## tetragonal Zn4SnSiO8 (I-4, #82)
DFT (r2SCAN) results
volume of the conventional unit cell: 345.3 Å³
number of formula units Z: 2

## orthorhombic CdIrAl2 (Cmcm, #63)
SOGGA results
volume of the conventional unit cell (Z = 4): 269.8 Å³

## α-Zr (P63/mmc)
DFT-PBE results
volume of the conventional unit cell: 46.78 Å³
number of atoms in the cell: 2

## tetragonal GeSnTe2 (P4/mmm, #123)
DFT (r2SCAN) results
volume of the conventional unit cell: 118.1 Å³
number of formula units Z: 1
volume per atom: 29.54 Å³

## trigonal dititanium carbide (Ti2C) (P-3m1, #164)
GFN1-xTB (tight binding) results
volume of the conventional unit cell: 38.08 Å³
number of formula units Z: 1

## Nb4Al2CN (P-3m1)
RPBE results
volume of the conventional unit cell (Z = 1): 118.0 Å³

## AgBSi (P63/mmc)
DFT (LDA) results
volume of the conventional unit cell: 80.42 Å³
number of atoms in the cell: 6
volume per atom: 13.40 Å³

## rhombohedral sodium gadolinium sulfide (NaGdS2) (R-3m, #166)
DFT-PBEsol results
volume of the conventional unit cell (hexagonal axes, Z = 3): 270.7 Å³

## orthorhombic Co2SiP (Pmn2_1, #31)
DFT (r2SCAN) results
volume of the conventional unit cell (8 atoms): 90.40 Å³

## Ru2Co3Ni (P3m1)
DFT-PBEsol results
volume of the conventional unit cell: 69.52 Å³
number of formula units Z: 1

## Co(SCN)2 (C2/m)
r²SCAN+U results
volume of the conventional unit cell: 243.6 Å³
number of formula units Z: 2
volume per atom: 17.40 Å³

## AlB5As6 (Amm2)
PBE+D3(BJ) results
volume of the conventional unit cell: 446.5 Å³
number of formula units Z: 2
volume per atom: 18.60 Å³

## Ba2RuNbO6 (P4/mmm)
DFT-PBEsol results
volume of the conventional unit cell (Z = 1): 130.6 Å³

## cubic Gd2TiAlO6 (Fm-3m, #225)
SevenNet-l3i5 (machine-learned potential) results
volume of the conventional unit cell (Z = 4): 443.5 Å³

## cubic Cr7Ni (Im-3m, #229)
DFT-PBEsol results
remark: doubtful
volume of the conventional unit cell (16 atoms): 179.2 Å³

## cubic Sr3SnSe (Pm-3m, #221)
DFT-PBEsol results
volume of the conventional unit cell (Z = 1): 188.5 Å³

## monoclinic BiAs3SeTe5 (Cm, #8)
PBE+D3(BJ) results
volume of the conventional unit cell (20 atoms): 561.2 Å³
volume per atom: 28.06 Å³

## hexagonal NiCu (P-6m2, #187)
DFT-PBE results
volume of the conventional unit cell (2 atoms): 22.64 Å³

## Mg3Sb2 (P-3m1)
DFT-PBEsol results
volume of the conventional unit cell: 129.1 Å³
number of atoms in the cell: 5
volume per atom: 25.82 Å³

## tetragonal Rh2TaSn (I4/mmm, #139)
DFT (r2SCAN) results
volume of the conventional unit cell (Z = 2): 128.6 Å³

## InAlBP3 (Cm)
DFT (r2SCAN) results
volume of the conventional unit cell (12 atoms): 223.4 Å³

## NbAs (I41md)
DFT (r2SCAN) results
volume of the conventional unit cell (8 atoms): 140.5 Å³

## rhombohedral BaPdZn2 (R-3m, #166)
hybrid DFT (HSE06) results
volume of the conventional unit cell (hexagonal axes, 12 atoms): 298.0 Å³

## Ca4Sc2O5 (P-3m1)
DFT (r2SCAN) results
volume of the conventional unit cell (11 atoms): 158.6 Å³

## orthorhombic HfPtSi (Pnma, #62)
DFT (r2SCAN) results
volume of the conventional unit cell (Z = 4): 191.5 Å³

## Lu6Ni2Ga (Immm)
DFT-PBE results
volume of the conventional unit cell: 818.6 Å³
number of atoms in the cell: 36

## tetragonal URu2Si2 (I4/mmm, #139)
DFT-PBEsol results
remark: not the ground state
volume of the conventional unit cell: 158.2 Å³
number of formula units Z: 2

## tetragonal U2Co2Al (P4/mbm, #127)
DFT (r2SCAN) results
volume of the conventional unit cell: 171.7 Å³
number of atoms in the cell: 10
volume per atom: 17.17 Å³

## rhombohedral Ba2Pd6ZnP (R-3m, #166)
DFT (r2SCAN) results
volume of the conventional unit cell (hexagonal axes): 634.2 Å³
number of formula units Z: 3
volume per atom: 21.14 Å³

## cubic Cd7Ag (Fm-3m, #225)
PET-OMat-S (machine-learned potential) results
volume of the conventional unit cell (32 atoms): 697.5 Å³

## orthorhombic NbMo5 (Cmmm, #65)
r²SCAN+SOC results
volume of the conventional unit cell (Z = 2): 191.9 Å³

## hexagonal ordered Sr1.5Ca1.5As2N (P-62m, #189)
DFT (r2SCAN) results
volume of the conventional unit cell (12 atoms): 296.1 Å³